DFT-r2SCAN run on tetragonal LiMn₅O₈ (I4̄m2, no. 119) finished: volume of the conventional unit cell (28 atoms) = 292.6 Å³, volume per atom = 10.45 Å³
DFT-r2SCAN run on In2AlP3 (Cm) finished: volume of the conventional unit cell (12 atoms) = 249.3 Å³
AM05 run on Pt2Ag (P-3m1) finished: unit cell volume = 46.02 Å³, number of formula units Z = 1
MS2 run on 3C-SiC (F4̄3m, no. 216) finished: volume of the conventional unit cell = 82.48 Å³, number of formula units Z = 4
DFT-PBEsol run on rhombohedral Ti₄CN₃ (R3̄m, no. 166) finished: unit-cell volume (hexagonal axes, Z = 3) = 226.9 Å³
DFT-r2SCAN run on SiO2 (Ama2) finished: unit cell volume (Z = 8) = 365.8 Å³
DFT-r2SCAN run on rhombohedral YNbN₂ (R3̄m, no. 166) finished: cell volume (hexagonal axes, Z = 3) = 147.2 Å³, volume per atom = 12.27 Å³
AM05 run on Sc2TaNbO8 (Immm) finished: volume of the conventional unit cell = 283.4 Å³, number of formula units Z = 2, volume per atom = 11.81 Å³
CHGNet 0.3.0 (machine-learned potential) run on monoclinic Sn₄SeS₃ (Cm, no. 8) finished: unit cell volume = 504.2 Å³, number of formula units Z = 2
DFT-PBEsol run on tetragonal Cs₂Na₂SIBr (I4mm, no. 107) finished: unit-cell volume (14 atoms) = 540.1 Å³
r2SCAN+rVV10 run on orthorhombic BiCu₃O₄ (Ibam, no. 72) finished: unit cell volume = 429.8 Å³, number of atoms in the cell = 32
DFT-r2SCAN run on orthorhombic Sc₂PSbO₈ (Cmmm, no. 65) finished: unit cell volume = 256.0 Å³, number of formula units Z = 2
DFT-PBEsol run on tetragonal CrNi₂Al (P4/mmm, no. 123) finished: volume of the unit cell (Z = 1) = 46.74 Å³
SevenNet-l3i5 (machine-learned potential) run on Sr2ZrSnO6 (P4/mmm) finished: unit-cell volume (10 atoms) = 143.6 Å³
DFT-PBEsol run on Ba2SiF8 (C2/m) finished: cell volume = 359.5 Å³, number of atoms in the cell = 22
r2SCANh run on stannite Cu2HgSiTe4 (I-42m) finished: volume of the conventional unit cell (Z = 2) = 446.4 Å³
DFT-r2SCAN run on tetragonal HfZrGe (I4/mmm, no. 139) finished: cell volume (12 atoms) = 236.8 Å³, volume per atom = 19.73 Å³
DFT-PBEsol run on rhombohedral Ba₂AuO₂I (R3̄m, no. 166) finished: unit cell volume (hexagonal axes, 18 atoms) = 499.9 Å³, volume per atom = 27.77 Å³
DFT-PBEsol run on monoclinic SnCd₃S₄ (Pm, no. 6) finished: unit cell volume = 204.0 Å³, number of atoms in the cell = 8
DFT (LDA) run on tetragonal ZrSiSe (P4/nmm, no. 129) finished: conventional cell volume (Z = 2) = 105.8 Å³
optB88-vdW run on cubic ZrC finished: unit-cell volume (8 atoms) = 104.7 Å³
PET-OMAD-S+D3(BJ) (machine-learned potential) run on CdI2-type SnSe₂ finished: unit cell volume (3 atoms) = 70.02 Å³
DFT-r2SCAN run on rhombohedral LaCo₃ (R3̄m, no. 166) finished: cell volume V (hexagonal axes, 12 atoms) = 217.3 Å³
DFT-r2SCAN run on tetragonal LaMg₂Si₂H (P4/mmm, no. 123) finished: volume of the unit cell = 108.1 Å³, number of atoms in the cell = 6, volume per atom = 18.02 Å³